r²SCAN predicts that Y4FeGa6Ge6 (Im-3m) has an energy above hull of 79 meV/atom, a cohesive energy of 4.08 eV/atom, a states at Fermi level of 0.31 per eV per atom, an unenhanced Sommerfeld coefficient of 12.6 mJ/(mol K²) and a density of 6.62 g/cm³.
r²SCAN+U+rVV10 gives Cs2RbCr2Cl7 (I4/mmm) an energy above hull of 20 meV/atom, a states at Fermi level of 0.21 per eV per atom, an unenhanced Sommerfeld coefficient of 6.0 mJ/(mol K²) and a density of 3.51 g/cm³.
r²SCAN predicts that PdV2O6 (C2/c) has a vibrational entropy (50 K) of 17.1 J/(mol K), a vibrational entropy (100 K) of 52.2 J/(mol K), a vibrational entropy (200 K) of 123.3 J/(mol K), a vibrational entropy (298 K) of 182.7 J/(mol K), a vibrational entropy (600 K) of 311.4 J/(mol K) and a vibrational entropy (1000 K) of 419.4 J/(mol K).
r²SCAN predicts that EuDyPd2In4 (Amm2) has an energy above hull of 21 meV/atom, a states at Fermi level of 0.61 per eV per atom, an unenhanced Sommerfeld coefficient of 11.44 mJ/(mol K²), a density of 9.04 g/cm³ and a net moment without the 4f moments of Dy of 7.25 μB per formula unit.
r²SCAN gives anti-rutile Ti2N an energy above hull of 0.0 meV/atom, a cohesive energy of 6.18 eV/atom, a states at Fermi level of 0.45 per eV per atom, an unenhanced Sommerfeld coefficient of 3.21 mJ/(mol K²) and a density of 4.95 g/cm³. In experiments on it, the density is 4.91 g/cm³ (X-ray density).
r²SCAN+rVV10 predicts that Rb4In2S5 (P-1) has an isochoric heat capacity (50 K) of 128 J/(mol K), an isochoric heat capacity (100 K) of 196 J/(mol K), an isochoric heat capacity (200 K) of 245 J/(mol K), an isochoric heat capacity (298 K) of 260 J/(mol K), an isochoric heat capacity (600 K) of 271 J/(mol K) and an isochoric heat capacity (1000 K) of 273 J/(mol K).
r²SCAN predicts that GaCr5Se8 (F-43m) has an isochoric heat capacity (50 K) of 88 J/(mol K), an isochoric heat capacity (100 K) of 211 J/(mol K), an isochoric heat capacity (200 K) of 302 J/(mol K), an isochoric heat capacity (298 K) of 326 J/(mol K), an isochoric heat capacity (600 K) of 343 J/(mol K) and an isochoric heat capacity (1000 K) of 347 J/(mol K).
r²SCAN predicts that VWMn4 (F-43m) has an energy above hull of 222 meV/atom, a cohesive energy of 4.12 eV/atom, a states at Fermi level of 0.97 per eV per atom, an unenhanced Sommerfeld coefficient of 13.74 mJ/(mol K²), a density of 9.91 g/cm³ and a formation energy with spin-orbit coupling of 0.145 eV/atom.
r²SCAN predicts that Sc6MgNi5 (Cmmm) has an energy above hull of 53 meV/atom, a cohesive energy of 4.44 eV/atom, a states at Fermi level of 0.66 per eV per atom, an unenhanced Sommerfeld coefficient of 18.6 mJ/(mol K²) and a density of 4.91 g/cm³.
r²SCAN predicts that Mg4ZnIn7 (P-3m1) has an energy above hull of 62 meV/atom, a cohesive energy of 2.14 eV/atom, a states at Fermi level of 0.34 per eV per atom, an unenhanced Sommerfeld coefficient of 9.6 mJ/(mol K²) and a density of 5.76 g/cm³.
r²SCAN predicts that Nb6Mo5Rh (Immm) has an energy above hull of 0.0 meV/atom, a cohesive energy of 6.22 eV/atom, a states at Fermi level of 0.55 per eV per atom, an unenhanced Sommerfeld coefficient of 15.6 mJ/(mol K²) and a density of 9.54 g/cm³.
r²SCAN gives ZnSc4Se2S (P2/m) an energy above hull of 73 meV/atom, a cohesive energy of 4.70 eV/atom, a states at Fermi level of 0.36 per eV per atom, an unenhanced Sommerfeld coefficient of 6.72 mJ/(mol K²) and a density of 4.58 g/cm³.
r²SCAN predicts that Ti4V2Mo (R-3m) has an energy above hull of 28 meV/atom, a cohesive energy of 4.83 eV/atom, a states at Fermi level of 0.66 per eV per atom, an unenhanced Sommerfeld coefficient of 10.85 mJ/(mol K²) and a density of 5.77 g/cm³.
r²SCAN predicts that CuBe2GaSe4 (I-42m) has a volume at 300 K of 19.63 Å³/atom, a density at 300 K of 4.94 g/cm³, a static bulk modulus of 75 GPa, a bulk modulus at 0 K of 74 GPa, a bulk modulus at 300 K of 72 GPa and a heat capacity at constant pressure at 300 K of 177.6 J/(mol K).
GGA-PBEsol predicts that InAlO2 (P6_3/mmc) has an entropy at 298.15 K of 73.72 J/(mol K).
PBEsol+DMFT gives the (001) surface plane of Ti5NbZn6 (Immm) (5.9 Å slab) an electronic heat capacity coefficient γ of 48.61 mJ/(mol K²).
r²SCAN predicts that MgVB4 (P6/mmm) has an energy above hull of 14 meV/atom, a cohesive energy of 5.67 eV/atom, a states at Fermi level of 0.18 per eV per atom, an unenhanced Sommerfeld coefficient of 2.58 mJ/(mol K²) and a density of 3.76 g/cm³.
r²SCAN+rVV10 predicts that Sr6Ge2ON (P2_1/c) has an energy above hull of 4 meV/atom, a cohesive energy of 3.93 eV/atom, a states at Fermi level of 0.59 per eV per atom, an unenhanced Sommerfeld coefficient of 13.9 mJ/(mol K²) and a density of 4.47 g/cm³.
r²SCAN predicts that Ni5Ga3Sn2 (Cmcm) has an energy above hull of 25 meV/atom, a cohesive energy of 4.13 eV/atom, a states at Fermi level of 0.39 per eV per atom, an unenhanced Sommerfeld coefficient of 9.1 mJ/(mol K²), a density of 8.72 g/cm³ and a formation energy with spin-orbit coupling of -0.303 eV/atom.
r²SCAN gives Th2CoNiSi4 (Amm2) an energy above hull of 0.0 meV/atom, a cohesive energy of 5.82 eV/atom, a states at Fermi level of 0.29 per eV per atom, an unenhanced Sommerfeld coefficient of 5.44 mJ/(mol K²), a density of 8.35 g/cm³ and a formation energy with spin-orbit coupling of -0.830 eV/atom.
a learned potential, harmonic, on a structure that the potential relaxed and DFT didn't gives ScTi2N3 (P-3m1) (element: Ti) a ratio of the lowest phonon gap's upper edge to its lower (1 if there is no gap) by a learned potential of 1.16, a zero-point energy by a learned potential of 76.9 meV per atom, a vibrational entropy at 298 K by a learned potential of 82.8 J/(mol K), a mean frequency of Ti's vibrations by a learned potential of 274 cm⁻¹ and a root-mean-square displacement of Ti along one axis at 298 K by a learned potential of 0.054 Å.
r²SCAN+rVV10 gives NiGeTe4 (P2/m) an energy above hull of 88 meV/atom, a cohesive energy of 3.22 eV/atom, a states at Fermi level of 0.58 per eV per atom, an unenhanced Sommerfeld coefficient of 8.16 mJ/(mol K²), a density of 6.95 g/cm³ and a formation energy with spin-orbit coupling of -0.064 eV/atom.
r²SCAN predicts that MgAg12Al6 (R-3) has an energy above hull of 25 meV/atom, a cohesive energy of 3.09 eV/atom, a states at Fermi level of 0.24 per eV per atom, an unenhanced Sommerfeld coefficient of 10.8 mJ/(mol K²) and a density of 7.81 g/cm³.
r²SCAN gives NiSc6S4 (Cmcm) an energy above hull of 3 meV/atom, a cohesive energy of 5.33 eV/atom, a states at Fermi level of 0.46 per eV per atom, an unenhanced Sommerfeld coefficient of 11.9 mJ/(mol K²) and a density of 3.76 g/cm³.
a learned potential, quasi-harmonic to first order, at constant pressure, on a structure that the potential relaxed and DFT didn't gives LiTi2N3 (Immm) a heat capacity at constant pressure at 300 K by a learned potential of 110.4 J/(mol K).
r²SCAN gives Sr2AgSi2 (C2/m) an energy above hull of 37 meV/atom, a cohesive energy of 3.61 eV/atom, a states at Fermi level of 0.47 per eV per atom, an unenhanced Sommerfeld coefficient of 5.50 mJ/(mol K²) and a density of 4.32 g/cm³.
PBEsol+DMFT gives the (100) surface plane of BaRuIrAs2 (I-4m2) (6.1 Å slab) an electronic heat capacity coefficient γ of 5.280 mJ/(mol K²).
r²SCAN+rVV10 gives amorphous Si91Mg9 oxynitride with 82% N (remark: a learned potential made the glass) a vibrational entropy at 300 K of 1.30 k_B per atom and a zero-point energy of 108 meV/atom.
PBEsol+DMFT predicts that MgScNiCu (F-43m) has an electronic heat capacity coefficient γ of 6.972 mJ/(mol K²).
r²SCAN+DMFT at 600 K with a fixed double counting, paramagnetic predicts that CaCu5-type ThNi5 (double counting: fixed, kelvin: 600) has a paramagnet's gap by DMFT of 0.0 eV, a mass enhancement by DMFT of 1.49, an electronic heat capacity coefficient γ by DMFT, per formula unit of 28.9 mJ/(mol K²), a paramagnet's largest lasting local moment along one axis by DMFT of 0.13 μB and a largest instantaneous local moment along one axis by DMFT of 1.01 μB. As measured, ThNi5 (Haucke compound, P6/mmm) has a band gap of 0 eV (a metal, no gap) and a Sommerfeld coefficient of 38.28 mJ/(mol K²) (polycrystal, low-temperature calorimetry).
r²SCAN gives Ho2RhIn8 (P4/mmm) an energy above hull of 0.0 meV/atom, a states at Fermi level of 0.36 per eV per atom, an unenhanced Sommerfeld coefficient of 9.3 mJ/(mol K²) and a density of 8.81 g/cm³.
r²SCAN gives CaLaMgAl (F-43m) an energy above hull of 45 meV/atom, a cohesive energy of 3.07 eV/atom, a states at Fermi level of 0.41 per eV per atom, an unenhanced Sommerfeld coefficient of 3.92 mJ/(mol K²) and a density of 3.35 g/cm³.